Cu₂MgS₄Ti (space group I4̄2m, #121)
functional: HSE06 hybrid DFT
theoretical electronic band gap: 1.95 eV